DFT results

WTi2VSe8 (space group Cmm2) by LDA → cell volume (24 atoms) 497.4 Å³, volume per atom 20.73 Å³
Cu₃Au₂Sn (space group C2/m) by PBEsol → volume of the unit cell 182.4 Å³, number of atoms in the cell 12, volume per atom 15.20 Å³
Nd₄GeTe₃ (space group I4/mmm) by r2SCAN → volume of the unit cell 503.0 Å³, number of atoms in the cell 16
EuIrGe₃ (space group I4mm) by BEEF-vdW → volume of the unit cell 205.0 Å³, number of atoms in the cell 10